Simulation summary

At the PET-OMAD-S (machine-learned potential) level, RhSi₂ (Fm3̄m) shows an αV/3 (300 K) of 7.220 ×10⁻⁶ K⁻¹, a thermodynamic Grüneisen parameter γth at room temperature of 1.464, an isobaric heat capacity at room temperature of 66.42 J/(mol K) and a S(298.15 K) of 74.07 J/(mol K).